{"compound": "Ca2ZnSn", "space_group": "Fm-3m", "method": "DFT-r2SCAN", "energy above the ground-state hull [meV atom⁻¹]": 65, "energy of cohesion [eV/atom]": 2.78, "N(EF) [per eV per atom]": 0.18, "band-structure Sommerfeld coefficient γ_band [mJ/(mol K²)]": 1.68, "mass per unit volume [g/cc]": 4.13, "spin-orbit-corrected formation energy per atom [eV/atom]": -0.554}
{"compound": "GaNb4SiC2", "space_group": "#187", "method": "DFT-r2SCAN", "energy of cohesion [eV/atom]": 6.66, "N(EF) [per eV per atom]": 0.32, "band-structure Sommerfeld coefficient γ_band [mJ/(mol K²)]": 6.00, "mass per unit volume [g/cc]": 7.22}
{"compound": "Sr2BaS3", "space_group": "#164", "method": "PET-OMAD-S (machine-learned potential)", "lowest optical phonon frequency at Γ (imaginary shown as negative) [cm-1]": 73.16, "mean coefficient of linear thermal expansion at room temperature [ppm/K]": 14.32, "linear thermal expansivity normal to the c-axis at room temperature [ppm/K]": 17.23, "CTE ∥ c at room temperature [ppm/K]": 8.497, "overall Grueneisen parameter (T = 300 K)": 1.460, "constant-pressure heat capacity (Cp) at room temperature [J/(mol K)]": 145.62}
{"compound": "AlMn2B2 MAB phase", "space_group": "#65", "method": "PBEsol+DMFT", "Sommerfeld parameter γ [mJ/(mol K²)]": 19.965}
{"compound": "NiSbSn", "space_group": "#166", "system": "(0001)-plane biaxial strain: -1%", "method": "PBEsol+DMFT", "Sommerfeld parameter γ [mJ/(mol K²)]": 4.005}
{"compound": "Ta3Ru3AgAl", "space_group": "Pmm2", "method": "PBEsol+DMFT", "Sommerfeld parameter γ [mJ/(mol K²)]": 18.640}
{"compound": "MgBaO2", "space_group": "#63", "method": "DFT-r2SCAN", "50 K vibrational entropy [J/(mol K)]": 8.8, "100 K vibrational entropy [J/(mol K)]": 28.4, "200 K vibrational entropy [J/(mol K)]": 66.0, "298 K vibrational entropy [J/(mol K)]": 96.4, "600 K vibrational entropy [J/(mol K)]": 159.2, "1000 K vibrational entropy [J/(mol K)]": 208.4}
{"compound": "V4Mn3Co", "space_group": "Pmmm", "method": "DFT-r2SCAN", "energy above the ground-state hull [meV atom⁻¹]": 45, "energy of cohesion [eV/atom]": 4.30, "N(EF) [per eV per atom]": 0.53, "band-structure Sommerfeld coefficient γ_band [mJ/(mol K²)]": 9.92, "mass per unit volume [g/cc]": 7.01}
{"compound": "LaNiIn", "space_group": "P-62m", "method": "DFT-r2SCAN", "energy above the ground-state hull [meV atom⁻¹]": 41, "energy of cohesion [eV/atom]": 4.16, "N(EF) [per eV per atom]": 0.94, "band-structure Sommerfeld coefficient γ_band [mJ/(mol K²)]": 6.60, "mass per unit volume [g/cc]": 7.74}
{"compound": "BaNi9As5", "space_group": "P63/mmc", "method": "DFT-r2SCAN", "energy above the ground-state hull [meV atom⁻¹]": 0.0, "energy of cohesion [eV/atom]": 4.37, "N(EF) [per eV per atom]": 0.62, "band-structure Sommerfeld coefficient γ_band [mJ/(mol K²)]": 21.9, "mass per unit volume [g/cc]": 7.93}
{"compound": "PaN", "space_group": "Fm-3m", "method": "r2SCAN, harmonic, at constant volume", "harmonic heat capacity CV at 298 K (r2SCAN) [J/(mol K)]": 42.6}
{"compound": "PdCo3", "space_group": "#194", "system": "(10-10) surface plane, 8.9 Å thick film", "method": "PBEsol+DMFT", "Sommerfeld parameter γ [mJ/(mol K²)]": 127.28}